Calculated properties

When In1 Pu1 (P4/mmm, #123) is calculated with r²SCAN, the unit-cell volume is 52.30 Å³, the number of formula units Z is 1 and the volume per atom is 26.15 Å³.
We ran r2SCAN+D3(BJ) on In3 N2 P1 (I-4m2, #119) and found that its unit-cell volume (12 atoms) is 220.1 Å³.
We ran r²SCAN on Cl2 Rb2 S2 Zr1 (I4/mmm, #139) and found that its unit-cell volume (14 atoms) is 416.5 Å³.
We ran r²SCAN on N1 Nd1 (Fm-3m, #225) and found that its unit-cell volume (8 atoms) is 137.1 Å³.